Computed values

Within DFT-r2SCAN, ScNiAu<sub>2</sub> (#119) is found to have a colour parameter L* of 79, a color coordinate a* of -1, a b* of 4 and a chroma in the CIE L*a*b* colour space of 4.
YNi<sub>2</sub>In<sub>2</sub> (#129) was studied in DFT-r2SCAN, where its colour parameter L* equals 76, its color coordinate a* equals 6, its b* equals 7 and its chroma in the CIE L*a*b* colour space equals 9.
PtCu<sub>5</sub> (#8) was studied in DFT-r2SCAN, where its colour parameter L* equals 85, its color coordinate a* equals -1, its b* equals 6 and its chroma in the CIE L*a*b* colour space equals 6.
PdPt<sub>2</sub>Au<sub>8</sub> (#12) was studied in DFT-r2SCAN, where its colour parameter L* equals 81, its color coordinate a* equals 1, its b* equals 4 and its chroma in the CIE L*a*b* colour space equals 4.
Within DFT-r2SCAN, Y<sub>3</sub>PtCu<sub>3</sub> (#44) is found to have a colour parameter L* of 78, a color coordinate a* of 9, a b* of 9 and a chroma in the CIE L*a*b* colour space of 13.
MoMnFe<sub>2</sub> (#216) was studied in DFT-r2SCAN, where its colour parameter L* equals 81, its color coordinate a* equals 3, its b* equals -1 and its chroma in the CIE L*a*b* colour space equals 3.
Within DFT-r2SCAN, Ca<sub>2</sub>ZrPt<sub>4</sub>Ga<sub>3</sub> (#115) is found to have a colour parameter L* of 78, a color coordinate a* of 1, a b* of 4 and a chroma in the CIE L*a*b* colour space of 4.
Within DFT-r2SCAN, Ca<sub>2</sub>HfPt<sub>4</sub>Ge<sub>3</sub> (#115) is found to have a colour parameter L* of 72, a color coordinate a* of 0.00, a b* of -2 and a chroma in the CIE L*a*b* colour space of 2.
La<sub>2</sub>NiCu<sub>5</sub> (#63) was studied in DFT-r2SCAN, where its colour parameter L* equals 80, its color coordinate a* equals 3, its b* equals 3 and its chroma in the CIE L*a*b* colour space equals 4.
Within DFT-r2SCAN, YRh2Pt (R-3m) is found to have a colour parameter L* of 83, a color coordinate a* of 1, a b* of 3 and a chroma in the CIE L*a*b* colour space of 3.
Within DFT-r2SCAN, Mg2NiGe (P63/mmc) is found to have a colour parameter L* of 77, a color coordinate a* of 2, a b* of 0.00 and a chroma in the CIE L*a*b* colour space of 2.
Within DFT-r2SCAN, Hf<sub>2</sub>RuRh (#51) is found to have a colour parameter L* of 71, a color coordinate a* of 2, a b* of 5 and a chroma in the CIE L*a*b* colour space of 6.